DFT results

[HSE06 hybrid DFT] Na3AsS3 in P213, #198, S vacancy: transition level above valence band (+2/+1) = 0.44 eV, transition level below conduction band (+2/+1) = 2.99 eV, transition level above valence band (+1/0) = 1.77 eV, transition level below conduction band (+1/0) = 1.66 eV